DFT results

Formula & Symmetry & Functional & Result \\
\hline
UMn₂CeO₈ & I4̄ & r2SCAN+U & valence band effective density of states N$_v$ at 300 K 1.3e+20 cm⁻³; energy separation to the next valence band of the same spin 0.08 eV; energy distance to the opposite-spin VBM 0.84 eV \\
Ca$_2$MgAu$_3$Al$_4$ & C222 & r2SCAN+SOC & DOS within ~0.4 eV of E$_F$ 0.462 states/eV per atom \\